Computed values

crystal; symmetry; case; functional; result
NaCaIrH6; F-43m; -; LDA; "lowest optical phonon at the zone centre (negative if imaginary) 171.6 cm⁻¹; mean electronic relative permittivity 4.238; long-wavelength refractive index (mean over directions) 2.059; birefringence (extraordinary less ordinary index) 0.000"
Ir2SnPb3; Pn-3m; under +4.5% shear between [001] and [110]; PBEsol; lowest optical phonon at the zone centre (negative if imaginary) 43.82 cm⁻¹
ordered Ge0.25Si0.75; P2/m; -1.5% (010) biaxial strain, out-of-plane dimension fixed; HSE06; lowest optical phonon at the zone centre (negative if imaginary) 78.82 cm⁻¹
thallium lead triiodide (TlPbI3); R-3; -; HSE06; lowest optical phonon at the zone centre (negative if imaginary) 21.00 cm⁻¹
ordered CdSn0.5Si0.5As2; I-42m; +3.6% [100] uniaxial strain, lateral dimensions fixed; r2SCAN; lowest optical phonon at the zone centre (negative if imaginary) 50.71 cm⁻¹
CdCo2P2; I4/mmm; -0.75% biaxial strain parallel to (100); PBEsol; lowest optical phonon at the zone centre (negative if imaginary) 118.1 cm⁻¹
Ca2AlGaSb2O10; C2; -; PBEsol; "lowest optical phonon at the zone centre (negative if imaginary) 49.16 cm⁻¹; mean electronic relative permittivity 3.693; long-wavelength refractive index (mean over directions) 1.922"
Nb2B; R3m; -; SevenNet-l3i5 (machine-learned potential); lowest optical phonon at the zone centre (negative if imaginary) 46.81 cm⁻¹
tungsten(VI) oxytetrachloride (WOCl4); I4; +1% biaxial strain parallel to (001); rVV10; lowest optical phonon at the zone centre (negative if imaginary) 77.75 cm⁻¹
Cs2NaInBr4; P2/m; -; PBEsol; "lowest optical phonon at the zone centre (negative if imaginary) 20.47 cm⁻¹; mean electronic relative permittivity 3.384; long-wavelength refractive index (mean over directions) 1.839"
ordered Rb0.75K0.25I; Cmmm; -3% biaxial strain parallel to (001); PBEsol; "lowest optical phonon at the zone centre (negative if imaginary) 17.26 cm⁻¹; mean electronic relative permittivity 2.948; long-wavelength refractive index (mean over directions) 1.717"
CaScGa; P4/nmm; -; HSE06; lowest optical phonon at the zone centre (negative if imaginary) 96.25 cm⁻¹